Simulation summary

ThVO<sub>4</sub> [I4<sub>1</sub>/amd], temperature: 1200
functional: PET-OMat, by classical dynamics
mean CLTE, 300 K to 1200 K (MD, universal potential): 5.2 ×10⁻⁶ K⁻¹